First-principles data

HSE06 with r2SCAN's spin-orbit shift run on 2D heterostructure WTeSe/ZrSeS finished: calculated Eg(ZrSeS) = 1.376 eV, calculated Eg(WTeSe) = 1.493 eV